We ran r2SCAN+U on MnIn2F6 [P-1] and found that its electron effective mass m* is 0.93 mₑ. When Br8CsFe2Pb [Cm, No. 8] is calculated with r2SCAN+U+rVV10, the Cs 5p PDOS per atom integrated over occupied states is 6.0, the Cs 5p-band center vs. VBM (occupied states) is -7.25 eV, the Pb 6s PDOS per atom integrated over occupied states is 2.0, the Pb 6s-band center vs. VBM (occupied states) is -6.86 eV, the Pb 6p PDOS per atom integrated over occupied states is 1.4 and the Fe 3d PDOS per atom integrated over occupied states is 6.1. We ran WC on Ag4Sb3AsSe4 [Pm] and found that its electronic DOS in a window of about ±0.4 eV centered on the Fermi energy is 0.119 states/eV per atom. We ran r2SCAN+U+rVV10 on Cl2FV [C2/m, No. 12] and found that its energy above the convex hull is 0.0 meV/atom and its ρ_calc is 3.01 g/cm^3. We ran r2SCAN+rVV10 on PbSe2Sn [P21/c, No. 14] and found that its ρ_calc is 7.17 g/cm^3, its decomposition energy (negative if stable) is 13 meV/atom and its cohesive energy (E_coh) is 3.55 eV atom⁻¹. We ran r2SCAN+rVV10 with HSE06 band edges on the arsenene/Sb2Te2Se vdW heterojunction (remark: this method failed a lab check: barrier for holes) and found that its valence-band offset (Sb2Te2Se minus arsenene) is 0.452 eV. We ran HSE06 + SOC on holes in CuScOSe [P4/nmm] and found that its maximum S²σ/τ at 300 K is 28 ×10¹⁰ W/(m K² s), its maximum S²σ/τ at 600 K is 64 ×10¹⁰ W/(m K² s) and its maximum S²σ/τ at 900 K is 91 ×10¹⁰ W/(m K² s). We ran r2SCAN on H2KO3PTe [Cm, No. 8] and found that its enthalpy of formation is -1.50 eV atom⁻¹. We ran PET-OMat-S (machine-learned potential) on InLaN4Sc2 [Pmmm, No. 47] and found that its enthalpy of formation is -1.10 eV atom⁻¹. When Mg5O6Zn [P4/mmm, No. 123] (+3% biaxial strain in the (001) plane) is calculated with LDA, the theoretical minimum direct energy gap is 3.542 eV. When C2GeSi3 [C222, No. 21] (at 6 GPa) is calculated with PBEsol, the theoretical electronic band gap is 0.00 eV. When a boron dopant on an aluminum site neighboring a sulfur dopant on a nitrogen site in AlN is calculated with HSE06, the total spin moment for q = +1 is 0 Bohr magnetons and the total spin moment for q = -1 is 0 Bohr magnetons. We ran r2SCAN+rVV10 with HSE06 band edges on a cadmium monovacancy in CdCsHoTe3 [Cmcm, No. 63] (remark: 4f levels left out) and found that its (1−/2−) defect level above the top of the valence band is 0.77 eV and its (1−/2−) defect level below the bottom of the conduction band is 1.43 eV. When AlO3Sc [R3m, No. 160] (temperature: 300) is calculated with Boltzmann equation in the hybrid HSE06, the average κ_L at 300 K (HSE06, BTE) is 21.96 W m⁻¹ K⁻¹, the smallest principal value of the HSE06 BTE lattice thermal conductivity tensor at 300 K is 19.12 W m⁻¹ K⁻¹, the ratio of maximum to minimum directional lattice thermal conductivity at 300 K from the Boltzmann transport equation with HSE06 is 1.22, the HSE06-BTE average phonon linewidth normalized by frequency at 300 K is 1.50 % and the coherence (tunnelling) conductivity normalised to total κ_L at 300 K (HSE06 + BTE) is 1.00 %. We ran r2SCAN on MgNSc3 [Pm-3m, No. 221] and found that its phonon cut-off frequency ν_max is 460 cm^-1, its ⟨ω_ph⟩ is 248 cm^-1, its T_D derived from the average phonon frequency is 476 K, its largest gap in the vibrational density of states (VDOS) is 26 cm^-1, its zero-point energy is 46.2 meV/atom and its constant-volume specific heat (Cv, 298 K) is 0.632 J/g·K. When Co2MgY2 [P4/mbm, No. 127] is calculated with r2SCAN, the first-neighbor distance r(Co–Co) is 2.26 Å, the NN Y–Co separation is 2.90 Å and the NN Mg–Co separation is 3.06 Å. We ran r2SCAN on Ag6F12Zn [R-3, No. 148] (remark: without LO-TO splitting) and found that its highest-frequency Γ mode without LO–TO splitting is 458 cm^-1. We ran WC on MoNTa [P4/nmm, No. 129] and found that its electronic DOS in a window of about ±0.4 eV centered on the Fermi energy is 0.243 states/eV per atom. We ran r2SCAN on AuC2GaHf4 [P-6m2, No. 187] and found that its Fermi-level density of states is 0.57 per eV per atom. We ran r2SCAN on Nb7Ge [Pm-3] and found that its ρ_calc is 8.46 g/cm^3, its decomposition energy (negative if stable) is 18 meV/atom, its cohesive energy (E_coh) is 6.29 eV atom⁻¹ and its DOS at E_F is 0.90 per eV per atom. When NbO12Y6 [R-3, No. 148] is calculated with MACE-MPA-0 (machine-learned potential), the lowest optical phonon frequency at Γ (imaginary shown as negative) is 102.7 cm^-1. When Co4Ge2Si7Th7 [P21/m, No. 11] is calculated with r2SCAN, the bulk modulus K is 116 GPa. We ran r2SCAN on Ba5In5Sr2 [R-3m, No. 166] and found that its average interband ε₂ between 800 and 2500 nm is 37. We ran r2SCAN on Ti3Zn2 [I4/mmm, No. 139] and found that its Zn-site V_zz is -3.29 ×10²¹ V/m², its quadrupole asymmetry parameter for zinc is 0.00, its absolute value of the nuclear quadrupole coupling constant of zinc is 9.69 MHz and its maximum zinc nuclear quadrupole resonance (NQR) frequency is 2.91 MHz. We ran PBEsol on a gold dopant on a palladium site (site 3 of 3) in Ge3Pd4SiSr2 [P-4m2, No. 115] (1 in 16) and found that its electronic DOS in a window of about ±0.4 eV centered on the Fermi energy is 0.495 states/eV per atom. When conduction-band electrons in Ca5S4Se [C2/m, No. 12] is calculated with HSE06 + SOC, the S (300 K, doping 1e+18 cm⁻³) is -494 μV/K, the S (300 K, doping 1e+19 cm⁻³) is -298 μV/K, the S (300 K, doping 1e+20 cm⁻³) is -123 μV/K and the S (300 K, doping 1e+21 cm⁻³) is -34 μV/K. When a neutral sulfur monovacancy (site 3 of 6) in NbS6Te2W3 [Cm, No. 8] (24-atom cell) is calculated with LDA (remark: doubtful: the average over energy may be far from the value at the Fermi level itself, and can even change the other way), the electronic DOS in a window of about ±0.4 eV centered on the Fermi energy is 0.186 states/eV per atom. When FePSe [Immm, No. 71] is calculated with PBEsol, the mean atomic volume is 14.1 Å^3/atom. When interstitial H in MgZrN2 [I41/amd] is calculated with HSE06, the (1+/0) defect level above the top of the valence band is 1.60 eV and the (1+/0) defect level below the bottom of the conduction band is 0.00 eV. We ran MACE-MPA-0 (machine-learned potential) on As substituting for Se in Ga2Se2Te [I41md] (1 in 12) and found that its ΔE_sub is 1.44 eV. We ran r2SCAN on amorphous Si0.64C0.29O0.07 (density 2.610 g/cm³) (remark: a learned potential made the glass) and found that its static k value is 14.476. We ran r2SCAN+rVV10 on As4BiLa5 [R-3m, No. 166] and found that its density of states at the Fermi level with spin-orbit coupling is 0.16 per eV per atom.